With Boltzmann equation in PET-MAD, on a structure that the potential relaxed and DFT didn't, with W's mass set to 127.6, we obtain for WTe3O12 in R-3, rhombohedral (temperature: 300, mass of: W, mass: 127.6) an average lattice thermal conductivity at 300 K from the Boltzmann transport equation (machine-learned potential, mass of one element changed) of 31.98 W/mK, a phonon thermal conductivity κph in the best heat-conducting direction at 300 K with the mass of one atomic species altered (Boltzmann transport, machine learning interatomic potential) of 38.26 W/mK, a Boltzmann-transport lattice thermal conductivity κl along the poorest-conducting direction at 300 K from a machine-learned force field after mass substitution on one element of 28.84 W/mK, a κL,max/κL,min at 300 K with the mass of one element altered (MLIP, BTE) of 1.33, a mean lattice thermal conductivity κl at 300 K from Boltzmann transport using an ML potential, with all elements monoisotopic and one assigned a different mass of 32.59 W/mK and a MLIP-BTE average phonon linewidth normalized by frequency at 300 K with mass substitution on one element of 1.10 %.